Sc3Ru4Al (#47) / r²SCAN / 11 component of the elastic stiffness tensor in Voigt notation 262 GPa / 12 component of the elastic stiffness tensor in Voigt notation 112 GPa / 13 component of the elastic stiffness tensor in Voigt notation 111 GPa / 22 component of the elastic stiffness tensor in Voigt notation 251 GPa / 23 component of the elastic stiffness tensor in Voigt notation 133 GPa / 33 component of the elastic stiffness tensor in Voigt notation 248 GPa
Ag4HfTe4 (#121) / r²SCAN+rVV10 / 11 component of the elastic stiffness tensor in Voigt notation 58.6 GPa / 12 component of the elastic stiffness tensor in Voigt notation 32.4 GPa / 13 component of the elastic stiffness tensor in Voigt notation 36.7 GPa / 33 component of the elastic stiffness tensor in Voigt notation 61.4 GPa / 44 component of the elastic stiffness tensor in Voigt notation 12.6 GPa / 66 component of the elastic stiffness tensor in Voigt notation 20.1 GPa
CuAuGa2Te4 (#82) / r²SCAN+rVV10 and r²SCAN / 16 component of the elastic stiffness tensor in Voigt notation 0.2 GPa
FePd2Au (#123) / r²SCAN / 11 component of the elastic stiffness tensor in Voigt notation 234 GPa / 12 component of the elastic stiffness tensor in Voigt notation 129 GPa / 13 component of the elastic stiffness tensor in Voigt notation 156 GPa / 33 component of the elastic stiffness tensor in Voigt notation 241 GPa / 44 component of the elastic stiffness tensor in Voigt notation 95.9 GPa / 66 component of the elastic stiffness tensor in Voigt notation 73.4 GPa
Nd3GaO6 (#36) / r²SCAN / 11 component of the elastic stiffness tensor in Voigt notation 224 GPa / 12 component of the elastic stiffness tensor in Voigt notation 81.8 GPa / 13 component of the elastic stiffness tensor in Voigt notation 92.9 GPa / 22 component of the elastic stiffness tensor in Voigt notation 217 GPa / 23 component of the elastic stiffness tensor in Voigt notation 93.1 GPa / 33 component of the elastic stiffness tensor in Voigt notation 262 GPa
La4Mg7Si6 (#12) / r²SCAN / 11 component of the elastic stiffness tensor in Voigt notation 127 GPa / 12 component of the elastic stiffness tensor in Voigt notation 34.4 GPa / 13 component of the elastic stiffness tensor in Voigt notation 23.4 GPa / 22 component of the elastic stiffness tensor in Voigt notation 128 GPa / 23 component of the elastic stiffness tensor in Voigt notation 37.6 GPa / 33 component of the elastic stiffness tensor in Voigt notation 121 GPa
K2Ag2GeSe4 (#70) / r²SCAN+rVV10 / 11 component of the elastic stiffness tensor in Voigt notation 48.4 GPa / 12 component of the elastic stiffness tensor in Voigt notation 17.8 GPa / 13 component of the elastic stiffness tensor in Voigt notation 24.5 GPa / 22 component of the elastic stiffness tensor in Voigt notation 35.9 GPa / 23 component of the elastic stiffness tensor in Voigt notation 18.4 GPa / 33 component of the elastic stiffness tensor in Voigt notation 44.0 GPa
CdZn3O4 (#31) / r²SCAN / 11 component of the elastic stiffness tensor in Voigt notation 185 GPa / 12 component of the elastic stiffness tensor in Voigt notation 121 GPa / 13 component of the elastic stiffness tensor in Voigt notation 109 GPa / 22 component of the elastic stiffness tensor in Voigt notation 184 GPa / 23 component of the elastic stiffness tensor in Voigt notation 109 GPa / 33 component of the elastic stiffness tensor in Voigt notation 192 GPa
Y5Co2O12 (#1) / r²SCAN+U / 11 component of the elastic stiffness tensor in Voigt notation 294 GPa / 12 component of the elastic stiffness tensor in Voigt notation 110 GPa / 13 component of the elastic stiffness tensor in Voigt notation 99.0 GPa / 22 component of the elastic stiffness tensor in Voigt notation 319 GPa / 23 component of the elastic stiffness tensor in Voigt notation 116 GPa / 33 component of the elastic stiffness tensor in Voigt notation 252 GPa
YZr5 (#38) / r²SCAN / 44 component of the elastic stiffness tensor in Voigt notation 48.4 GPa / 55 component of the elastic stiffness tensor in Voigt notation 36.6 GPa / 66 component of the elastic stiffness tensor in Voigt notation 36.2 GPa
Y4PtAl3 (#25) / r²SCAN / 11 component of the elastic stiffness tensor in Voigt notation 76.1 GPa / 12 component of the elastic stiffness tensor in Voigt notation 56.3 GPa / 13 component of the elastic stiffness tensor in Voigt notation 56.1 GPa / 22 component of the elastic stiffness tensor in Voigt notation 122 GPa / 23 component of the elastic stiffness tensor in Voigt notation 51.9 GPa / 33 component of the elastic stiffness tensor in Voigt notation 127 GPa
Mg4Ir2InSn (#187) / r²SCAN / 11 component of the elastic stiffness tensor in Voigt notation 181 GPa / 12 component of the elastic stiffness tensor in Voigt notation 115 GPa / 13 component of the elastic stiffness tensor in Voigt notation 48.4 GPa / 33 component of the elastic stiffness tensor in Voigt notation 139 GPa / 44 component of the elastic stiffness tensor in Voigt notation 29.3 GPa
C9H8Cl3NO2 (P-1) / r²SCAN+rVV10 / 45 component of the elastic stiffness tensor in Voigt notation 4.0 GPa / 46 component of the elastic stiffness tensor in Voigt notation -0.5 GPa / 56 component of the elastic stiffness tensor in Voigt notation -1.6 GPa
LaBiO3 (#161) / r²SCAN / 11 component of the elastic stiffness tensor in Voigt notation 100 GPa / 12 component of the elastic stiffness tensor in Voigt notation 69.0 GPa / 13 component of the elastic stiffness tensor in Voigt notation 19.4 GPa / 33 component of the elastic stiffness tensor in Voigt notation 48.0 GPa / 44 component of the elastic stiffness tensor in Voigt notation 18.9 GPa / 14 component of the elastic stiffness tensor in Voigt notation 5.5 GPa
Pd3Te (#82) / r²SCAN / 11 component of the elastic stiffness tensor in Voigt notation 150 GPa / 12 component of the elastic stiffness tensor in Voigt notation 124 GPa / 13 component of the elastic stiffness tensor in Voigt notation 128 GPa / 33 component of the elastic stiffness tensor in Voigt notation 166 GPa / 44 component of the elastic stiffness tensor in Voigt notation 6.9 GPa / 66 component of the elastic stiffness tensor in Voigt notation 21.2 GPa
La2N2Te (#15) / r²SCAN / 46 component of the elastic stiffness tensor in Voigt notation -11.9 GPa
Zr2TiSe6 (C2/m) / r²SCAN+rVV10 / 11 component of the elastic stiffness tensor in Voigt notation 38.9 GPa / 12 component of the elastic stiffness tensor in Voigt notation 15.8 GPa / 13 component of the elastic stiffness tensor in Voigt notation 24.2 GPa / 22 component of the elastic stiffness tensor in Voigt notation 120 GPa / 23 component of the elastic stiffness tensor in Voigt notation 19.4 GPa / 33 component of the elastic stiffness tensor in Voigt notation 90.8 GPa
MgZnS2 (#8) / r²SCAN / 44 component of the elastic stiffness tensor in Voigt notation 23.6 GPa / 55 component of the elastic stiffness tensor in Voigt notation 28.2 GPa / 66 component of the elastic stiffness tensor in Voigt notation 23.4 GPa / 15 component of the elastic stiffness tensor in Voigt notation 6.3 GPa / 25 component of the elastic stiffness tensor in Voigt notation -3.6 GPa / 35 component of the elastic stiffness tensor in Voigt notation -2.1 GPa
Ho5Ni2Bi (#140) / r²SCAN / 11 component of the elastic stiffness tensor in Voigt notation 89.0 GPa / 12 component of the elastic stiffness tensor in Voigt notation 58.3 GPa / 13 component of the elastic stiffness tensor in Voigt notation 54.7 GPa / 33 component of the elastic stiffness tensor in Voigt notation 76.2 GPa / 44 component of the elastic stiffness tensor in Voigt notation 36.0 GPa / 66 component of the elastic stiffness tensor in Voigt notation 22.0 GPa
Sr2Sn (#62) / r²SCAN / 11 component of the elastic stiffness tensor in Voigt notation 34.8 GPa / 12 component of the elastic stiffness tensor in Voigt notation 17.8 GPa / 13 component of the elastic stiffness tensor in Voigt notation 14.5 GPa / 22 component of the elastic stiffness tensor in Voigt notation 52.1 GPa / 23 component of the elastic stiffness tensor in Voigt notation 23.0 GPa / 33 component of the elastic stiffness tensor in Voigt notation 52.3 GPa
CaVO3 (#2) / r²SCAN+U / 45 component of the elastic stiffness tensor in Voigt notation -1.9 GPa / 46 component of the elastic stiffness tensor in Voigt notation 27.5 GPa / 56 component of the elastic stiffness tensor in Voigt notation -0.5 GPa
C10H16Cl2N4O8 (P-1) / r²SCAN+rVV10 / 44 component of the elastic stiffness tensor in Voigt notation 7.5 GPa / 55 component of the elastic stiffness tensor in Voigt notation 12.6 GPa / 66 component of the elastic stiffness tensor in Voigt notation 10.8 GPa / 14 component of the elastic stiffness tensor in Voigt notation 2.2 GPa / 15 component of the elastic stiffness tensor in Voigt notation -3.6 GPa / 16 component of the elastic stiffness tensor in Voigt notation -4.5 GPa
C4H7CuNO5 (#14) / r²SCAN+rVV10 / 44 component of the elastic stiffness tensor in Voigt notation 5.8 GPa / 55 component of the elastic stiffness tensor in Voigt notation 13.3 GPa / 66 component of the elastic stiffness tensor in Voigt notation 18.6 GPa / 15 component of the elastic stiffness tensor in Voigt notation -1.1 GPa / 25 component of the elastic stiffness tensor in Voigt notation -1.5 GPa / 35 component of the elastic stiffness tensor in Voigt notation 3.7 GPa
ScCo2GeC (#63) / r²SCAN / 11 component of the elastic stiffness tensor in Voigt notation 255 GPa / 12 component of the elastic stiffness tensor in Voigt notation 149 GPa / 13 component of the elastic stiffness tensor in Voigt notation 119 GPa / 22 component of the elastic stiffness tensor in Voigt notation 284 GPa / 23 component of the elastic stiffness tensor in Voigt notation 106 GPa / 33 component of the elastic stiffness tensor in Voigt notation 340 GPa
Pd2PtAu (#123) / r²SCAN / 11 component of the elastic stiffness tensor in Voigt notation 284 GPa / 12 component of the elastic stiffness tensor in Voigt notation 130 GPa / 13 component of the elastic stiffness tensor in Voigt notation 170 GPa / 33 component of the elastic stiffness tensor in Voigt notation 232 GPa / 44 component of the elastic stiffness tensor in Voigt notation 71.3 GPa / 66 component of the elastic stiffness tensor in Voigt notation 33.8 GPa
Zr2Rh3Au (#164) / r²SCAN / 11 component of the elastic stiffness tensor in Voigt notation 296 GPa / 12 component of the elastic stiffness tensor in Voigt notation 170 GPa / 13 component of the elastic stiffness tensor in Voigt notation 122 GPa / 33 component of the elastic stiffness tensor in Voigt notation 323 GPa / 44 component of the elastic stiffness tensor in Voigt notation 37.2 GPa / 14 component of the elastic stiffness tensor in Voigt notation -26.4 GPa
ScGeSbO6 (P42nm) / r²SCAN / 11 component of the elastic stiffness tensor in Voigt notation 285 GPa / 12 component of the elastic stiffness tensor in Voigt notation 177 GPa / 13 component of the elastic stiffness tensor in Voigt notation 144 GPa / 33 component of the elastic stiffness tensor in Voigt notation 462 GPa / 44 component of the elastic stiffness tensor in Voigt notation 112 GPa / 66 component of the elastic stiffness tensor in Voigt notation 217 GPa
La3Sn7 (Cmmm) / r²SCAN / 44 component of the elastic stiffness tensor in Voigt notation 33.2 GPa / 55 component of the elastic stiffness tensor in Voigt notation 45.3 GPa / 66 component of the elastic stiffness tensor in Voigt notation 34.8 GPa
Mg2ZnSe2S (Cmc21) / r²SCAN / 11 component of the elastic stiffness tensor in Voigt notation 88.9 GPa / 12 component of the elastic stiffness tensor in Voigt notation 47.3 GPa / 13 component of the elastic stiffness tensor in Voigt notation 39.3 GPa / 22 component of the elastic stiffness tensor in Voigt notation 87.1 GPa / 23 component of the elastic stiffness tensor in Voigt notation 38.7 GPa / 33 component of the elastic stiffness tensor in Voigt notation 91.3 GPa
K2CoCr4O14·2H2O (#2) / r²SCAN+U / 11 component of the elastic stiffness tensor in Voigt notation 34.4 GPa / 12 component of the elastic stiffness tensor in Voigt notation 27.8 GPa / 13 component of the elastic stiffness tensor in Voigt notation 17.1 GPa / 22 component of the elastic stiffness tensor in Voigt notation 50.8 GPa / 23 component of the elastic stiffness tensor in Voigt notation 21.2 GPa / 33 component of the elastic stiffness tensor in Voigt notation 38.9 GPa
YZnGa3 (#5) / r²SCAN (remark: elastically unstable) / 44 component of the elastic stiffness tensor in Voigt notation 11.9 GPa / 55 component of the elastic stiffness tensor in Voigt notation 30.4 GPa / 66 component of the elastic stiffness tensor in Voigt notation 22.4 GPa / 15 component of the elastic stiffness tensor in Voigt notation 1.1 GPa / 25 component of the elastic stiffness tensor in Voigt notation -3.3 GPa / 35 component of the elastic stiffness tensor in Voigt notation -9.2 GPa
Sr2ZrPd3Sb4 (P-4m2) / r²SCAN / 11 component of the elastic stiffness tensor in Voigt notation 107 GPa / 12 component of the elastic stiffness tensor in Voigt notation 56.3 GPa / 13 component of the elastic stiffness tensor in Voigt notation 66.8 GPa / 33 component of the elastic stiffness tensor in Voigt notation 116 GPa / 44 component of the elastic stiffness tensor in Voigt notation 24.5 GPa / 66 component of the elastic stiffness tensor in Voigt notation 25.3 GPa